Simulation summary

1. Rb2SnSb2Se6 in P-3: r2SCAN+rVV10 mean atomic volume 31.9 Å³ per atom
2. Sb₂TeSe₂ in R-3m, #166: r2SCAN+D4 E_f -0.22 eV per atom
3. Lu₁₃Ni₅ in Immm, #71: DFT-r2SCAN density 10.24 g cm⁻³, cohesive energy 4.62 eV per atom, electronic DOS g(EF) 1.061 per eV per atom
4. full-Heusler HfPd₂In: DFT (LDA) frequency of the lowest Γ-point optical mode (negative values denote imaginary frequencies) 94.68 1/cm